When the cadmium indium chloride CdIn<sub>2</sub>Cl<sub>4</sub> (Pbam) is calculated with r2SCAN+rVV10, the conventional cell volume (14 atoms) is 386.4 Å³. When the titanium vanadium germanide TiVGe (I4/mmm) is calculated with r2SCAN, the conventional cell volume is 180.6 Å³ and the number of atoms in the cell is 12. We ran r2SCAN on LaSCl (P4/nmm) and found that its conventional cell volume is 164.5 Å³, its number of formula units Z is 2 and its volume per atom is 27.42 Å³. We ran r2SCAN on the yttrium bismuth copper oxide Y<sub>16</sub>Bi<sub>15</sub>CuO<sub>48</sub> (P1) and found that its conventional cell volume (80 atoms) is 1285 Å³.